Q: What does HSE06 hybrid DFT give for N on O's site in amorphous InGaZnO4 (remark: this method failed its lab check; a learned potential made the glass)?
A: The CTL standard deviation across sites, (+1/0), relative to E_VBM is 0.42 eV, the CTL standard deviation across sites, (0/-1), relative to E_VBM is 0.37 eV and the CTL standard deviation across sites, (+1/-1), relative to E_VBM is 0.31 eV.